## TlSe-type InTe
r2SCAN results
unit cell volume (16 atoms): 533.5 Å³